## IrI3 in R-3
r2SCAN+rVV10 results
cell volume V (hexagonal axes): 786.0 Å³
number of formula units Z: 6

## pyrite-type PdAs2
r2SCAN results
cell volume V: 219.3 Å³
number of formula units Z: 4

## CuP2 in P21/c
HSE06 results
cell volume V (12 atoms): 194.5 Å³

## Ge3Se2 in P-3m1
HSE06 results
cell volume V (5 atoms): 125.3 Å³